DFT results

Q: What does PET-OMAD-S (machine-learned potential) give for LaYSc2Au4Si4 (C2/m)?
A: The unit cell volume is 462.5 Å³ and the number of formula units Z is 2.

Q: What does vdW-DF-cx give for In<sub>3</sub>IrAu<sub>2</sub> (P4/mmm, #123)?
A: The unit cell volume is 112.7 Å³, the number of atoms in the cell is 6 and the volume per atom is 18.78 Å³.

Q: What does PBE give for CuCr<sub>2</sub>S<sub>4</sub> (Fd-3m, #227)?
A: The unit cell volume (Z = 8) is 954.4 Å³.

Q: What does HSE06 give for Ba<sub>2</sub>PtTiO<sub>6</sub> (Fm-3m, #225)?
A: The unit cell volume (40 atoms) is 508.0 Å³ and the volume per atom is 12.70 Å³.

Q: What does MACE-MPA-0 (machine-learned potential) give for Co2CuAl4 (R-3m)?
A: The unit cell volume (hexagonal axes, 21 atoms) is 275.1 Å³.

Task: estimate the HSEsol result for Sc<sub>2</sub>GaC (P6<sub>3</sub>/mmc, #194).
Answer: unit cell volume (8 atoms) 135.2 Å³

Task: estimate the r2SCAN result for MgZrCl<sub>6</sub> (Fm-3m, #225).
Answer: unit cell volume 979.8 Å³ and number of atoms in the cell 32

Task: estimate the r2SCAN result for MgZnCd<sub>5</sub>Te<sub>7</sub> (Cm, #8).
Answer: unit cell volume 952.3 Å³ and number of atoms in the cell 28

Task: estimate the r2SCAN result for AlGa<sub>3</sub>P<sub>4</sub> (P-43m, #215).
Answer: unit cell volume 162.7 Å³, number of formula units Z 1 and volume per atom 20.34 Å³

Q: What does r2SCAN give for alpha′-Ag<sub>3</sub>In (Pm-3m, #221)?
A: The unit cell volume (4 atoms) is 73.59 Å³ and the volume per atom is 18.40 Å³.

Q: What does r2SCAN give for AcThPS<sub>3</sub> (P2<sub>1</sub>/m, #11)?
A: The unit cell volume (12 atoms) is 283.1 Å³.

Task: estimate the PBE result for Nb<sub>2</sub>CN (R-3m, #166).
Answer: unit cell volume (hexagonal axes) 133.4 Å³, number of atoms in the cell 12 and volume per atom 11.11 Å³

Q: What does rev-vdW-DF2 give for In<sub>2</sub>TaAlB<sub>8</sub> (P6/mmm, #191)?
A: The unit cell volume (Z = 1) is 135.9 Å³ and the volume per atom is 11.33 Å³.

Q: What does rVV10 give for AlTe (C2/m, #12)?
A: The unit cell volume (Z = 12) is 768.8 Å³.

Task: estimate the r2SCAN result for Li<sub>4</sub>SrAs<sub>2</sub> (R-3m, #166).
Answer: unit cell volume (hexagonal axes) 401.8 Å³ and number of formula units Z 3

Task: estimate the revM06 result for CdSc2SeTe3 (P1).
Answer: unit cell volume (Z = 1) 245.0 Å³